First-principles data

Al4SbAs3 (P-43m) / DFT (PBE) / conventional cell volume (8 atoms): 200.5 Å³
SrO₂ (I4/mmm, tetragonal) / r2SCAN meta-GGA / conventional cell volume: 83.52 Å³ / number of atoms in the cell: 6
CoNi₃Ge₂Si₂ (Pm, monoclinic) / DFT (PBEsol) / conventional cell volume (Z = 1): 98.78 Å³
Cs₂In₂(Te₄O₁₀)(TeO₃)₂ (P1̄, triclinic) / vdW-DF2 / conventional cell volume (26 atoms): 507.0 Å³